First-principles data

Crystal, Space group, Functional, Magnetization M [μB/atom]
LaRu3B2, "P6/mmm, hexagonal", DFT-PBEsol, 0.00